ordered PbSi₀.₅Ge₁.₅ [P3m1] by r2SCAN+rVV10 → volume of the conventional unit cell 166.5 Å³, number of atoms in the cell 6, volume per atom 27.75 Å³
Sc6Al2O [Fm-3m] by SevenNet-0 (machine-learned potential) → volume of the conventional unit cell 669.9 Å³, number of formula units Z 4